Within r2SCAN, Mn$_{7}$Fe (Fm$\bar{3}$m, No. 225) is found to have a volume of the conventional unit cell (Z = 4) of 430.7 Å³. Within PBEsol, Ta$_{2}$VCN$_{2}$ (P3m1, No. 156) is found to have a volume of the conventional unit cell of 60.85 Å³, a number of atoms in the cell of 6 and a volume per atom of 10.14 Å³. CuNiGe$_{3}$O$_{8}$ (Cm, No. 8) was studied in HSE06, where its volume of the unit cell equals 266.9 Å³ and its number of atoms in the cell equals 26. Within LAK, HfAlC$_{2}$ (R$\bar{3}$m, No. 166) is found to have a unit cell volume (hexagonal axes) of 135.6 Å³ and a number of atoms in the cell of 12. Zn6S5Se (C222) was studied in Stillinger-Weber (force field), where its cell volume equals 491.0 Å³ and its number of atoms in the cell equals 24. Within r2SCAN+rVV10, PbZrI$_{6}$ (P$\bar{3}$1c, No. 163) is found to have a unit cell volume (16 atoms) of 669.1 Å³. ScSbO$_{3}$ (P6$_{3}$mc, No. 186) was studied in r2SCAN+D4, where its cell volume V (10 atoms) equals 159.9 Å³ and its volume per atom equals 15.99 Å³. Within r2SCAN, Cs2Rb2HgBi2 (R-3m) is found to have a unit cell volume (hexagonal axes) of 1161 Å³ and a number of formula units Z of 3.